| Crystal | Space group | Method | Remark | Result |
|---|---|---|---|---|
| AgF$_5$Mg$_2$ | No. 63 | r2SCAN | - | volume of the conventional unit cell 395.5 Å³; number of atoms in the cell 32 |
| BaCaTi2O6 | P4/mmm | HSE06 | - | volume of the conventional unit cell 119.6 Å³; number of formula units Z 1 |
| InS | I4/mcm | MACE-MPA-0 (machine-learned potential) | - | volume of the conventional unit cell (Z = 8) 432.0 Å³; volume per atom 27.00 Å³ |
| Ge$_2$Si$_5$Sn$_3$ | No. 8 | PBEsol | - | volume of the conventional unit cell 484.4 Å³; number of atoms in the cell 20; volume per atom 24.22 Å³ |
| Sc2InAgSe4 | P2/m | r2SCAN | - | volume of the conventional unit cell 189.6 Å³; number of atoms in the cell 8; volume per atom 23.70 Å³ |
| Ga5AlAs6 | P3m1 | rev-vdW-DF2 | - | volume of the conventional unit cell 279.8 Å³; number of atoms in the cell 12 |
| CGe$_2$Pb$_2$Zr | No. 119 | PBEsol | - | volume of the conventional unit cell 275.4 Å³; number of formula units Z 2; volume per atom 22.95 Å³ |
| Ge$_2$Si$_4$W$_3$ | No. 139 | PBEsol | - | volume of the conventional unit cell 250.0 Å³; number of formula units Z 2; volume per atom 13.89 Å³ |
| CNSi$_2$Zr$_4$ | No. 164 | r2SCAN | - | volume of the conventional unit cell (8 atoms) 126.7 Å³; volume per atom 15.84 Å³ |
| CoPS (cobalt phosphosulfide) | No. 29 | PET-OMat-S (machine-learned potential) | - | volume of the conventional unit cell 158.5 Å³; number of atoms in the cell 12 |
| PtZn3 | I4/mmm | optB88-vdW | - | volume of the conventional unit cell (8 atoms) 112.4 Å³; volume per atom 14.05 Å³ |
| Zr4Pd3PtSnGeSi2 | Cm | HSE06 | - | volume of the conventional unit cell (Z = 4) 931.5 Å³; volume per atom 19.41 Å³ |
| WAl2NbCo8 | P3m1 | PBEsol | - | volume of the conventional unit cell (12 atoms) 139.6 Å³; volume per atom 11.63 Å³ |
| AsCl$_6$Rb$_3$ | No. 14 | r2SCAN+rVV10 | - | volume of the conventional unit cell 627.8 Å³; number of atoms in the cell 20 |
| MoS$_4$Zr | No. 8 | GFN1-xTB (tight binding) | doubtful: it relaxed to a cell whose proportions differ from the given one's by over 8% | volume of the conventional unit cell 231.8 Å³; number of atoms in the cell 12; volume per atom 19.32 Å³ |
| Nb3CoAl3Si2 | P-62m | r2SCAN+rVV10 | - | volume of the conventional unit cell (Z = 1) 130.8 Å³ |
| Ga$_2$Mn$_7$O$_6$ | No. 12 | PBEsol | - | volume of the conventional unit cell (30 atoms) 326.2 Å³ |
| MoO$_3$ (molybdenum trioxide) | No. 173 | r2SCAN | - | volume of the conventional unit cell 97.81 Å³; number of atoms in the cell 8 |
| Cu$_2$Pd$_2$Sn | No. 107 | HISS | - | volume of the conventional unit cell 150.0 Å³; number of formula units Z 2 |
| AgNi | No. 51 | PBEsol | - | volume of the conventional unit cell (Z = 2) 53.95 Å³; volume per atom 13.49 Å³ |
| AlW3 | R-3m | PBEsol | - | volume of the conventional unit cell (hexagonal axes) 184.7 Å³; number of formula units Z 3 |
| MgSnGeO5 | C2/c | r2SCAN | - | volume of the conventional unit cell 380.2 Å³; number of atoms in the cell 32; volume per atom 11.88 Å³ |
| CdSiO$_3$ (cadmium metasilicate) | No. 148 | r2SCAN | - | volume of the conventional unit cell (hexagonal axes, Z = 6) 310.2 Å³ |
| CoO$_6$PPb$_2$ | No. 225 | r2SCAN | - | volume of the conventional unit cell 437.4 Å³; number of atoms in the cell 40 |
| pyrite-type zinc peroxide | - | WC | - | volume of the conventional unit cell 115.9 Å³; number of formula units Z 4; volume per atom 9.655 Å³ |
| PdV$_3$ | No. 65 | r2SCAN | - | volume of the conventional unit cell (8 atoms) 109.0 Å³; volume per atom 13.62 Å³ |
| GePd$_5$ | No. 12 | PBEsol | - | volume of the conventional unit cell 174.8 Å³; number of formula units Z 2 |
| Sc2MoN4 | Fd-3m | r2SCAN | - | volume of the conventional unit cell 678.7 Å³; number of atoms in the cell 56 |
| Be$_3$NiU$_2$ | No. 194 | r2SCAN | - | volume of the conventional unit cell 162.7 Å³; number of formula units Z 2 |
| Mg$_4$S$_3$Se$_2$Sn | No. 44 | r2SCAN | - | volume of the conventional unit cell 406.6 Å³; number of atoms in the cell 20; volume per atom 20.33 Å³ |
| SnSi3CGe3 | Cm | PBEsol | - | volume of the conventional unit cell 308.5 Å³; number of atoms in the cell 16 |
| InGa5P4As2 | P3m1 | GFN1-xTB (tight binding) | - | volume of the conventional unit cell 279.0 Å³; number of formula units Z 1; volume per atom 23.25 Å³ |